We ran r²SCAN+rVV10 on m-TaS₃ and found that its cell volume V is 449.8 Å³ and its number of formula units Z is 6. When IrP₂ (P2₁/c) is calculated with PBEsol, the volume of the conventional unit cell (12 atoms) is 181.0 Å³. When Nb₃Mo (Immm) is calculated with HSE03, the unit cell volume is 137.3 Å³, the number of atoms in the cell is 8 and the volume per atom is 17.16 Å³. We ran r²SCAN+rVV10 on ScTiP₂ (R3̄m) and found that its unit cell volume (hexagonal axes) is 202.1 Å³ and its number of atoms in the cell is 12.